{"compound": "β-Ga2O3 (100) contacted by TiZn3", "method": "r2SCAN with HSE06 band edges", "remark": "this method failed its lab check", "electron Schottky barrier [eV]": 0.31, "hole Schottky barrier [eV]": 3.88}
{"compound": "CoPt (100) on tetragonal HfO2 (100)", "method": "r2SCAN+rVV10 with HSE06 band edges", "remark": "this method failed a lab check: a barrier's change between two metals on one substrate", "electron Schottky barrier [eV]": 2.41, "hole Schottky barrier [eV]": 3.89}
{"compound": "a-Hf0.9Al0.1O1.95 deposited on InAlAs2", "method": "r2SCAN with hybrid band edges", "remark": "a learned potential made the glass; this method failed its lab check", "conduction band discontinuity (Hf0.9Al0.1O1.95 minus InAlAs2) [eV]": 1.857, "valence band discontinuity (barrier for holes from InAlAs2 into Hf0.9Al0.1O1.95) [eV]": 2.849}
{"compound": "SiGe (001) contacted by CoAl", "method": "r2SCAN with HSE06 band edges", "remark": "this method failed its lab check", "electron Schottky barrier [eV]": 0.58, "hole Schottky barrier [eV]": 0.45}
{"compound": "Ac (111) on Zn3Mo2O9 (001)", "method": "r2SCAN+rVV10 with HSE06 band edges", "remark": "this method failed a lab check: a barrier's change between two metals on one substrate", "electron Schottky barrier [eV]": 1.37, "hole Schottky barrier [eV]": 3.04}
{"compound": "ZrAl3 (001) on CaS (100)", "method": "r2SCAN+rVV10 with HSE06 band edges", "remark": "this method failed a lab check: a barrier's change between two metals on one substrate", "electron Schottky barrier [eV]": 0.954, "hole Schottky barrier [eV]": 2.44}
{"compound": "Cu3Al (100) on BP (110)", "method": "r2SCAN+rVV10 with HSE06 band edges", "remark": "this method failed a lab check: a barrier's change between two metals on one substrate", "electron Schottky barrier [eV]": 1.23, "hole Schottky barrier [eV]": 0.717}